Calculated properties

r2SCAN predicts that CuMg₉O₁₀ (space group C2/m) has an EFG V_zz (Cu) of 24.5 ×10²¹ V/m², a Cu-site field-gradient asymmetry parameter of 0.12, an absolute value of the nuclear quadrupole coupling constant of copper of 131 MHz and a highest-frequency Cu NQR line of 65.4 MHz.